Calculated properties

TaNbO4 (C2/m) | r²SCAN | mean voltage with Li down to 0.05 V 0.81 V | capacity for Li down to 0.05 V 635 mAh/g | change of volume with Li down to 0.05 V 62 %